When NaCa2YO4 [I-42m] is calculated with r2SCAN, the bulk modulus is 106 GPa.